{"compound": "triclinic Ag1 In1 Te4", "space_group": "P-1", "method": "GGA-PBEsol", "cell volume V [Å³]": 166.2, "number of atoms in the cell": 6}
{"compound": "orthorhombic Sn1 Te4 Ti1", "space_group": "Imma", "method": "GGA-PBE", "unit cell volume [Å³]": 766.4, "number of formula units Z": 4, "volume per atom [Å³]": 31.93}
{"compound": "rhombohedral Al4 Be20 Co4 Ru1 Si1", "space_group": "R3m", "method": "r²SCAN", "cell volume V (hexagonal axes) [Å³]": 797.4, "number of atoms in the cell": 90}
{"compound": "Au5Ge", "space_group": "C2/m", "method": "r²SCAN", "unit-cell volume [Å³]": 212.1, "number of formula units Z": 2}
{"compound": "cubic C1 Ge3 Si4", "space_group": "P-43m", "method": "GGA-PBE", "volume of the unit cell [Å³]": 147.6, "number of atoms in the cell": 8}
{"compound": "cubic perovskite KNbO3", "method": "optB86b-vdW", "cell volume V (Z = 1) [Å³]": 64.20}
{"compound": "orthorhombic Br1 C1 Dy2 N3", "space_group": "Cmmm", "method": "r2SCAN+rVV10", "volume of the unit cell (Z = 4) [Å³]": 443.0, "volume per atom [Å³]": 15.82}
{"compound": "cubic Ag2 Au1 In1", "space_group": "F-43m", "method": "WC", "volume of the conventional unit cell (Z = 4) [Å³]": 290.2, "volume per atom [Å³]": 18.14}
{"compound": "NaCaBi", "space_group": "F-43m", "method": "HSEsol", "conventional cell volume [Å³]": 410.3, "number of formula units Z": 4}
{"compound": "Cs2BiCuI6", "space_group": "R3m", "method": "r²SCAN", "cell volume (hexagonal axes) [Å³]": 1378, "number of formula units Z": 3}
{"compound": "tetragonal In5 Ti2 Zr1", "space_group": "I4/mmm", "method": "r²SCAN", "cell volume [Å³]": 329.3, "number of formula units Z": 2}
{"compound": "monoclinic Cd2 In1 Na1 S3 Se1", "space_group": "Cm", "method": "PET-MAD-S 1.6 (machine-learned potential)", "conventional cell volume (16 atoms) [Å³]": 427.8}
{"compound": "TaW2CoB3", "space_group": "Cmcm", "method": "r²SCAN", "unit cell volume (28 atoms) [Å³]": 292.6, "volume per atom [Å³]": 10.45}
{"compound": "trigonal Ag1 Bi2 Hg2 La1", "space_group": "P-3m1", "method": "r²SCAN", "volume of the unit cell [Å³]": 163.7, "number of formula units Z": 1, "volume per atom [Å³]": 27.28}
{"compound": "cubic Ge3 Mo2 Na3 O12", "space_group": "Ia-3d", "method": "r²SCAN", "unit-cell volume (160 atoms) [Å³]": 1902}
{"compound": "rhombohedral As1 At3", "space_group": "R-3", "method": "HSE06+D3", "conventional cell volume (hexagonal axes) [Å³]": 1028, "number of atoms in the cell": 24, "volume per atom [Å³]": 42.83}